At the r2SCAN level, La2ThO4Te (P4/mmm, no. 123) (temperature: 300) shows a κ_L along the highest-κ direction at 300 K (r2SCAN, BTE) of 8.42 W m⁻¹ K⁻¹, a minimum over directions of the r2SCAN lattice thermal conductivity (LTC) at 300 K of 3.24 W m⁻¹ K⁻¹, a ratio of the largest to the smallest principal lattice thermal conductivity at 300 K calculated with r2SCAN of 2.6, an average LTC at 300 K excluding isotope scattering, from r2SCAN Boltzmann transport calculations of 6.77 W m⁻¹ K⁻¹, an average frequency-normalised phonon broadening at 300 K at the r2SCAN level of 1.9 % and a τ_4ph⁻¹/τ_tot⁻¹ for heat-carrying modes (r2SCAN-BTE, T = 300 K) of 6 %. According to PBEsol, AlB2-type YbSi2 has a thermodynamic critical magnetic field at 0 K of 0 mT.